At the DFT (r2SCAN) level, orthorhombic Hg4Se3Te (Pmm2) shows a unit cell volume of 247.7 Å³ and a number of atoms in the cell of 8.
At the DFT (PBEsol) level, monoclinic GeSi5 (P21/m) shows a unit cell volume of 246.6 Å³ and a number of atoms in the cell of 12.
According to DFT (r2SCAN), MgY2Au (P4/mmm) has a unit cell volume of 100.4 Å³ and a number of atoms in the cell of 4.
According to DFT (r2SCAN), monoclinic AlB2InO6 (C2/c) has a unit cell volume of 334.0 Å³ and a number of atoms in the cell of 40.
At the DFT (LDA) level, Rh2ZnSi (P4/mmm) shows a unit cell volume (4 atoms) of 50.37 Å³.
At the DFT (r2SCAN) level, trigonal LaO3Y (P3m1) shows a unit cell volume (Z = 1) of 75.10 Å³.
At the DFT (PBE) level, orthorhombic B4BeFe2V (Pmmm) shows a unit cell volume of 63.84 Å³ and a number of formula units Z of 1.
At the DFT (PBEsol) level, tetragonal NdTe2 (P4/nmm) shows a unit cell volume (Z = 2) of 177.7 Å³ and a volume per atom of 29.62 Å³.
At the rigid-ion Morse (force field) level, hexagonal Al2O3 (P63/mmc) shows a unit cell volume (Z = 2) of 87.70 Å³.
At the r2SCAN+rVV10 level, triclinic CdIn2Se2Te2 (P1) shows a unit cell volume of 223.6 Å³, a number of atoms in the cell of 7 and a volume per atom of 31.94 Å³.
According to r2SCAN+rVV10, hexagonal BaSi6Th2 (P6/mmm) has a unit cell volume (Z = 1) of 195.9 Å³.
At the DFT (r2SCAN) level, orthorhombic Ga3GeMgN5 (C2221) shows a unit cell volume (Z = 4) of 459.2 Å³ and a volume per atom of 11.48 Å³.